TlTe3 [Im-3m] by r²SCAN+rVV10 => unit cell volume 255.2 Å³, number of atoms in the cell 8
V4MoC4 [I4/m] by hybrid DFT (HSE06) => unit cell volume (18 atoms) 176.0 Å³
TiPdNiAl [F-43m] by OFR2 => unit cell volume (Z = 4) 218.5 Å³
KAgN2S6 [R3m] by PET-OMat-S (machine-learned potential) => unit cell volume (hexagonal axes, Z = 3) 688.7 Å³
LaLuF6 [P2/m] by LAK => unit cell volume 125.4 Å³, number of formula units Z 1
Nb2GaC MAX phase [P63/mmc] by DFT (r2SCAN) => unit cell volume 115.6 Å³, number of formula units Z 2
Fe2SeS2 [Cc] by r²SCAN+rVV10 => unit cell volume (Z = 4) 429.6 Å³
KPbIO6 [P312] by hybrid DFT (HSE06) => unit cell volume 152.2 Å³, number of formula units Z 1